Computed values

Formula & Symmetry & System & Theory & DFT-LDA bandgap E$_g$ [eV] \\
\hline
Cu$_2$ZnO$_4$ & Fd$\bar{3}$m, cubic & compare: mixture & LDA & 0.00 \\